compound; symmetry; system; method; remark; result
As2CeGdO2Zn2; P4mm, no. 99; -; r2SCAN meta-GGA; -; "arsenic 4p occupation number per atom 4.4; mean energy of the filled arsenic 4p states measured from the valence band edge -3.48 eV; oxygen 2p occupation number per atom 4.7; mean energy of the filled oxygen 2p states measured from the valence band edge -4.95 eV"
α-cadmium chromate; -; at a temperature of 300 K; r2SCAN meta-GGA; -; "phonon frequency below which 50% of the heat is carried 47 cm^-1; phonon frequency below which 90% of the heat is carried 133 cm^-1"
FeMnSe2; P-4m2, no. 115; uniaxial strain ∥ [001]: +3%, transverse dimensions constant; PBEsol+DMFT; -; "maximum long-time d-shell magnetic moment in the paramagnetic phase 2.556 Bohr magnetons; max. d-shell μ_inst 3.040 Bohr magnetons"
Ag9FeZn2; P4/mmm, no. 123; at the lattice parameters of FePd9Zn2; DFT (PBEsol); -; "mean nearest-neighbor separation 2.712 Å; avg. NN distance at the Ag site (12 neighbors) 2.716 Å"
ordered CdTe0.75Se0.25; P-43m, no. 215; Te monovacancy, in the growth limit that most favours this defect; r²SCAN+rVV10 with HSE06 band edges; further charges may be stable; "formation energy in the +2 charge state with the Fermi level at the valence band maximum 0.15 eV; formation energy in the +1 charge state with the Fermi level at the valence band maximum 1.42 eV; formation energy in the 0 charge state with the Fermi level at the valence band maximum 1.81 eV"
GdNaS4Si; P21, no. 4; -; HSE06 hybrid DFT; -; computed band-gap energy 3.73 eV
KF·2H2O; Pmc21, no. 26; Cl replacing O, 2a position with (x, y, z) = (0, 0.3, 0.29); HSE06 hybrid DFT; -; "E(+1/−1) - E_VBM 4.40 eV; E_CBM - E(+1/−1) 2.88 eV"
AgCu4La; F-43m, no. 216; -; PET-OMat-S (machine-learned potential); -; lowest Γ-point phonon frequency excluding acoustic modes (imaginary reported as negative) 90.16 cm^-1
Nb4Si3; Pnma, no. 62; -; r2SCAN meta-GGA; -; net magnetization 0.00 μB/atom
ordered W0.25Mo0.75Te1.5Se0.5; P-6m2, no. 187; -; r²SCAN+rVV10; -; "elastic constant C11 146 GPa; elastic constant C12 34.0 GPa; elastic constant C13 11.4 GPa; elastic constant C33 44.9 GPa; elastic constant C44 17.5 GPa"
Al3Mo2V4; C2/m, no. 12; -; r2SCAN meta-GGA; -; elastic constant C46 6.7 GPa
BPSi2; I-42d, no. 122; temperature: 900, bands: hse06, carriers: electrons, doping: 19; AMSET without the carriers' screening of phonons (r²SCAN's bands fitted to HSE06's, with spin-orbit coupling); -; "μ_e (AMSET, 900 K) 141 cm²/(V s); AMSET electron mobility along the second-best axis at 900 K 186 cm²/(V s); relative contribution of polar optical phonons to electron scattering in the pure crystal at 900 K 75 %; inverse electron lifetime due to polar phonons in the impurity-free crystal at 900 K 24.9 per ps; electron mobility at n = 10¹⁹ cm⁻³ and 900 K (AMSET) 85 cm²/(V s); σ (AMSET, n_e = 10¹⁹ cm⁻³, T = 900 K) 137 S/cm"
In2O3–Ga2O3–Al2O3 glass (59 mol% In2O3, 22 mol% Ga2O3, 19 mol% Al2O3); -; -; r²SCAN+rVV10; "a learned potential made the glass; this method failed its lab check; its conductivities tend to be low"; thermal conductivity at 600 K from Allen-Feldman theory 0.855 W/m-K
CuNTi2; Cmcm, no. 63; -; r2SCAN meta-GGA; -; "mass density 5.99 g/cm^3; E_compound − E_competing phases 5 meV atom⁻¹; atomisation energy per atom 5.61 eV atom⁻¹; DOS(E_F) 0.45 per eV per atom"
GaN/In0.375Al0.625N on ZnO(0001); -; -; HSE06 + spin-orbit coupling; -; "computed E_g(GaN) 3.036 eV; computed E_g(In0.375Al0.625N) 2.837 eV"
Mn2Ni; Immm; -; r2SCAN meta-GGA; -; "maximum magnetic moment on an individual atom 3.72 Bohr magnetons; saturation magnetisation μ_0M_s 0.00 T; absolute spin polarisation at the Fermi level 0.00 %; energy by which FM order is favored over the best competing order -138 meV per magnetic atom"
ullmannite-type BiIrTe; -; at a temperature of 300 K; r2SCAN meta-GGA; -; "phonon frequency below which 50% of the heat is carried 52 cm^-1; phonon frequency below which 90% of the heat is carried 103 cm^-1"
Ti2GaN; P63/mmc; (10-10) surface, ending in half a plane of N over Ti2Ga; r2SCAN meta-GGA; -; average surface stress (f_xx + f_yy)/2 (positive in tension) 0.4 N/m
Ca2Sn3; P4/mbm; -; r2SCAN meta-GGA; -; bulk resistivity times mean free path along the axis where the product is largest 25.1 ×10⁻¹⁶ Ω m²
BaC2O2N2 (barium cyanate); R-3c, no. 167; -; r2SCAN meta-GGA; -; "electron polaron coupling constant α 6.37; Fröhlich α (holes) 16.0; effective LO phonon energy ħω_LO 39 meV"
SiSn6Ti10; P-31m, no. 162; Sn-119 Mossbauer data; r2SCAN meta-GGA; -; "isomer shift at Sn nuclei (CaSnO3 or SnO2 standard) 1.69 mm/s; quadrupole splitting (QS) at the Sn site -1.05 mm/s; electric field gradient V_zz at Sn 11.3 ×10²¹ V/m²; quadrupole asymmetry parameter for tin 0.88"
orthorhombic silicon diarsenide; -; Se replacing As, 4h position, fractional coordinates 0.05, 0.89, 0.5, optimal growth conditions for forming this defect; r²SCAN+rVV10 with HSE06 band edges; further charges may be stable; defect formation energy with E_F halfway between the VBM and CBM 0.91 eV
tetragonal NbAs(103)/bixbyite Gd2O3(110) stack; -; -; r²SCAN+rVV10; this method failed a lab check: work of separation; work of separation per unit area 1.23 J/m²
Cu4LaRh; Cmmm, no. 65; -; r2SCAN meta-GGA; -; "hyperbolic bandwidth 0.00 eV; mean ε2 over 800–2500 nm (interband only, no Drude term) 37"
Sr2IrGa; Amm2; -; G0W0@r²SCAN; -; "G0W0 quasiparticle lifetime of electrons 2 eV above the Fermi level 4.1 fs; G0W0 electron inelastic mean free path at 2 eV 1.3 nm; G0W0 electron inelastic mean free path at 5 eV 0.5 nm; G0W0 hole lifetime at 2 eV 4.7 fs; inelastic mean free path (IMFP) of 2 eV holes from G₀W₀ 0.8 nm"
Br2O5Sc2Sr3; I4/mmm, no. 139; -; r²SCAN+rVV10 shifted to the HSE06 gap; -; "lowest photon energy with direct absorption coefficient α_dir ≥ 1 μm⁻¹ 6.02 eV; computed optical absorption onset relative to E_g 0.22 eV; lowest photon energy with direct absorption coefficient α_dir ≥ 10 μm⁻¹ 6.54 eV; direct absorption coefficient at 589 nm 0.00 per μm; theoretical maximum power conversion efficiency of a 0.5 μm thick solar cell from direct absorption 0.0 %"
Be2S3Zn; Fdd2, no. 43; Zn-on-Be antisite defect, 8a site (0, 0, 0.5), most favorable growth conditions for the defect; r²SCAN with HSE06 band edges; -; formation energy in the 0 charge state with the Fermi level at the valence band maximum 0.03 eV
CaPb4Te5; R-3m, no. 166; -; DFT (PBEsol); -; electron effective mass m* 0.15 m_0
ordered Bi2Se1.5S1.5; Pmc21, no. 26; hole carriers; HSE06 + spin-orbit coupling; -; "S (300 K, doping 1e+18 cm⁻³) 509 μV K⁻¹; S (300 K, doping 1e+19 cm⁻³) 314 μV K⁻¹; S (300 K, doping 1e+20 cm⁻³) 140 μV K⁻¹; S (300 K, doping 1e+21 cm⁻³) 41 μV K⁻¹"
MgAuAs; P63/mmc; -; r2SCAN meta-GGA; -; "mass density 8.296 g/cm^3; mean nearest-neighbor separation 2.700 Å; lattice parameter along the a axis 4.335 Å; lattice constant c 7.285 Å; avg. NN distance at the As site (3 neighbors) 2.503 Å"
Ca4PdAu3; I4/mmm; -; r2SCAN meta-GGA; -; "electric field gradient V_zz at Ca -0.31 ×10²¹ V/m²; quadrupole asymmetry parameter for calcium 0.96; magnitude of the Ca quadrupole coupling constant 0.307 MHz; highest ν_NQR(Ca) 0.059 MHz; electric field gradient V_zz at Pd -1.12 ×10²¹ V/m²; quadrupole asymmetry parameter for palladium 0.00"
FeGaS7Sm3; P63, no. 173; -; r2SCAN meta-GGA; -; "bulk-to-shear modulus ratio 2.08; longitudinal wave velocity 4.53 km s⁻¹; S-wave velocity V_S 2.45 km s⁻¹; average sound velocity 2.73 km s⁻¹; T_D 293 K; amorphous limit of the lattice thermal conductivity 0.68 W/m-K"